Simulation summary

compound & space group & case & method & remark & result \\
\hline
NpK2I6 & R-3 & - & r2SCAN+rVV10 & - & electron band mass 9.80 m_e \\
Al2CS & R-3m & - & derived from diffusion Monte Carlo on cohesion (with LDA's fixed nodes) and from the RPA on formation and cohesion (on r2SCAN's orbitals) & - & RPA underestimation of the cohesive energy 0.26 eV/atom \\
RhNb6C4 & Cmcm & - & r2SCAN meta-GGA & - & E_form -0.6 eV/atom \\
Na4B2O5 & C2/c & at 300 kelvin & r2SCAN meta-GGA & - & frequency ω at which the normalized cumulative κ_L of 100 nm grains reaches 50% 69 cm⁻¹; frequency ω at which the normalized cumulative κ_L of 100 nm grains reaches 90% 207 cm⁻¹ \\
AlLa3Te6 & Cmc2_1 & - & derived from AMSET without the carriers' screening of phonons (r2SCAN's bands fitted to HSE06's, with spin-orbit coupling), and from the phonons' Boltzmann equation (r2SCAN+rVV10) & - & maximum n-type thermoelectric figure of merit at 900 K (κ_L scaled from 300 K) 0.632 \\
MnMgGe2O6 & C2/c & - & r2SCAN+U & - & C44 74.1 GPa; C55 62.6 GPa; C66 55.0 GPa; C15 25.6 GPa; C25 25.2 GPa; C35 14.8 GPa \\
FeAl(BO3)2 & R-3 & - & r2SCAN+U & - & rms vibrational amplitude of iron along a single axis at T = 0 K 0.038 Å; rms vibrational amplitude of aluminum along a single axis at T = 0 K 0.042 Å; rms vibrational amplitude of boron along a single axis at T = 0 K 0.049 Å; rms vibrational amplitude of oxygen along a single axis at T = 0 K 0.050 Å \\
Na5MnO4 & Pmn21 & - & r2SCAN+U & - & bulk modulus K 59 GPa \\
cristobalite-type BPO4 & I-4 & Al atom occupying a B lattice site (Al_B) & r2SCAN with HSE06 band edges & - & transition level (2-/0) above E_v 8.16 eV; transition level (2-/0) below E_c 1.36 eV \\
BaCaRuAlO6 & F-43m & - & HSE06 hybrid DFT & not the ground state & maximum atom-resolved spin moment 1.768 μB \\
CrLaO4 & I4_1/a & in the unit cell of LaMoO4 & DFT (PBEsol) & - & magnetic moment per atom 0.2 μB per atom \\
Ga2AuRh4Ni & P4/mmm & - & r2SCAN meta-GGA & - & V/N 14 A^3/atom \\
ZrGaRbCl6 & P-31c & - & r2SCAN+rVV10 & - & average Rb Bader charge 0.89 e; average Ga Bader charge 0.79 e; average Zr Bader charge 2.45 e; average Cl Bader charge -0.69 e \\
FeTi3S6 & P-31c & - & PBEsol+DMFT at 600 K with a fixed double counting, paramagnetic & - & DMFT spectral gap in the paramagnetic state 0.0 eV; maximum DMFT instantaneous local moment √⟨m_z²⟩ 3.16 μB; maximum persistent local moment μ_loc (one Cartesian component, paramagnetic DMFT) 3.03 μB \\
P63/mmc V2AlC(0001) on F-43m AlSb(110) & - & - & r2SCAN+rVV10 & - & d_min (film–substrate) 2.55 Å; dipole-induced potential shift at the interface 0.542 eV \\
K2VBr6 & - & (111) film, about 12 Å thick (on the ordered crystal's own axes), with Cs for the outermost K & HSE12s & - & magnetic moment per atom 0.1 μB per atom \\
Fe3Ni3Ga2 & Fmmm & - & DFT (PBEsol) & doubtful: it relaxed to a cell whose proportions differ from the given one's by over 8% & density of states N(E) averaged over approximately E_F ± 0.4 eV 0.893 states/eV per atom; spin polarization near the Fermi level -60.53 %; G_VRH 67.41 GPa; Young's modulus (Voigt–Reuss–Hill average) 181.3 GPa; highest Gamma-point phonon wavenumber of the calculated cell 301.2 cm⁻¹; maximum atom-resolved spin moment 2.469 μB \\
RhMg2LaBa & P4/mmm & - & r2SCAN meta-GGA & - & bulk modulus K 40 GPa \\
Sn2PbAs2 & R-3m & - & optB86b-vdW & - & density 7.38 g/cc; E_compound − E_competing phases -10 meV per atom; DOS at the Fermi level 0.29 per eV per atom \\
Na7BiO6 & C2/m & - & r2SCAN meta-GGA & - & V/N 14 A^3/atom \\
TiCuO2 & Pmm2 & - & r2SCAN+U & - & magnetic moment per atom 0.0 μB per atom \\
In6P5As & Pmm2 & - & DFT (PBEsol) & without LO-TO splitting & maximum zone-center phonon frequency (no LO-TO splitting) 332 cm⁻¹ \\
BiBO3 & P2_1/c & interstitial O (O_i) & DD-RSH-CAM & further charges may be stable & transition level (2-/0) above E_v 1.93 eV; transition level (2-/0) below E_c 3.45 eV \\
RhNiHfMg & F-43m & - & r2SCAN meta-GGA & - & modulus of rigidity (G) 31.1 GPa; modulus of elasticity in tension 87.4 GPa; Poisson's ratio σ 0.40; density 9.84 g/cc; bulk modulus 152 GPa; universal anisotropic index 9.2 \\